First-principles data

Formula & Space group & Method & Result \\
\hline
TiTaNi$_2$Si$_4$ & #25 & DFT (PBEsol) & conventional cell volume (8 atoms) 105.2 Å³ \\
YNbO4 & P21 & DFT (PBEsol) & conventional cell volume (Z = 2) 141.2 Å³; volume per atom 11.77 Å³ \\
beta-Si$_3$N$_4$ & - & non-SCC DFTB (tight binding) & unit cell volume 146.5 Å³; number of atoms in the cell 14 \\
TiCu$_2$ & #227 & DFT (r2SCAN) & volume of the conventional unit cell (24 atoms) 323.8 Å³ \\
YScIn$_2$N$_4$ & #65 & MACE-MPA-0 (machine-learned potential) & conventional cell volume 209.0 Å³; number of atoms in the cell 16 \\
Sr$_2$Nb$_2$O$_7$ & #12 & SevenNet-0 (machine-learned potential) & unit cell volume 406.7 Å³; number of atoms in the cell 22 \\
Al2NAs & P3m1 & DFT-LDA & cell volume V (Z = 1) 62.06 Å³ \\
TiNbN$_2$ & #141 & PET-OMAD-S (machine-learned potential) & cell volume V (Z = 4) 159.0 Å³; volume per atom 9.940 Å³ \\
ScAgZnAl & F-43m & hybrid DFT (HSE06) & volume of the unit cell (16 atoms) 275.2 Å³ \\
P2OS2 & Cmc21 & optPBE-vdW & unit-cell volume (Z = 4) 422.4 Å³ \\
MnPt5Ni6 & P4/mmm & DFT (PBEsol) & conventional cell volume (12 atoms) 151.6 Å³ \\
ScNb$_2$Al & #123 & DFT (PBEsol) & cell volume 71.59 Å³; number of atoms in the cell 4 \\
BaGd$_2$PtO$_5$ & #127 & PBE+U & unit-cell volume (18 atoms) 266.0 Å³ \\
MgTiRhTl & #216 & PET-OMAD-S+D3(BJ) (machine-learned potential) & unit cell volume (Z = 4) 257.3 Å³; volume per atom 16.08 Å³ \\
ordered Cd$_{0.125}$Zn$_{0.875}$S$_{0.625}$Se$_{0.375}$ & #156 & r2SCAN+rVV10 & unit cell volume 337.9 Å³; number of atoms in the cell 16 \\
ZrSb & #194 & r2SCAN+rVV10 & volume of the conventional unit cell 101.1 Å³; number of atoms in the cell 4; volume per atom 25.27 Å³ \\
CaRu$_2$Si & #51 & DFT (r2SCAN) & unit-cell volume 148.1 Å³; number of atoms in the cell 8 \\
corundum-type Rh$_2$O$_3$ & - & MACE-MPA-0 (machine-learned potential) & unit cell volume (hexagonal axes) 328.2 Å³; number of atoms in the cell 30 \\
ZrNiAl-type LaPdSn & - & DFT (r2SCAN) & unit cell volume (Z = 3) 216.4 Å³; volume per atom 24.04 Å³ \\
Mg5ZnTe2SSe3 & P1 & DFT (r2SCAN) & unit cell volume (Z = 1) 326.5 Å³ \\
Li$_5$N & #47 & DFT (r2SCAN) & cell volume V (Z = 13) 1136 Å³; volume per atom 14.57 Å³ \\
Zr5TiO2 & Pmmm & DFT (r2SCAN) & conventional cell volume (16 atoms) 273.1 Å³ \\
LaCe2Y3S6 & C2/m & DFT (r2SCAN) & conventional cell volume (24 atoms) 548.9 Å³; volume per atom 22.87 Å³ \\
RbGaH$_4$ & #216 & DFT (PBEsol) & unit cell volume (Z = 4) 404.7 Å³ \\